Formula  Symmetry  Case  Functional  Band gap of the r2SCAN+U run from which G0W0 starts [eV]
TiV2O4  Imma  start: r²SCAN+U  DFT (r2SCAN+U)  0.80